DFT results

r²SCAN gives Cu₂InSnS₄ (space group I4̄2m) an imaginary part of the dielectric constant due to interband transitions at 3 eV of 3.6 and an imaginary part of the dielectric constant due to interband transitions at 5 eV of 6.0.
r2SCAN+U+rVV10 predicts that K₅TiCl₈ (space group Cmmm) has a site-resolved magnetic moment (Ti) of 0.84 Bohr magnetons.
GW (G0W0@r2SCAN) gives Ca2NF (space group Fd-3m) a calculated minimum direct band gap of 3.60 eV, a renormalisation factor Z at the valence-band maximum of 0.74 and a spectral weight of the quasiparticle peak at the CBM of 0.83.
r²SCAN predicts that MgRhAuZn (space group Pmmm) has a shear modulus of 61.1 GPa, an E of 160 GPa, a Poisson ratio of 0.31, a ρ of 10.8 g/cm3, an inverse volume compressibility of 139 GPa and a universal anisotropic index of 0.93.
r²SCAN predicts that Tl₅IF₈ (space group I4̄) has a 2p-projected electron count per F site in the occupied bands of 5.5 and a fluorine 2p band centre (filled states only, valence band top at zero) of -3.44 eV.
PBEsol predicts that Pb₅S₃Se₂ (space group C2/m) (remark: doubtful) has a m_e* of 0.13 m_0.
LDA gives MoSiC₂ (space group P4̄m2) (remark: without LO-TO splitting) a top zone-centre optical mode of 728 1/cm.
HSE06 gives ScIn₃AlN₅ (space group R3m) (+2% uniaxial strain along [1-100]) a ⟨ε_⊥⟩ of -0.601 %.